Calculated properties

| Crystal | Symmetry | Functional | Result |
|---|---|---|---|
| Ru₂Ge | Pnma | r2SCAN | volume of the conventional unit cell 165.0 Å³; number of atoms in the cell 12; volume per atom 13.75 Å³ |
| NbTiSe3Te | P3m1 | rev-vdW-DF2 | volume of the conventional unit cell 135.7 Å³; number of atoms in the cell 6 |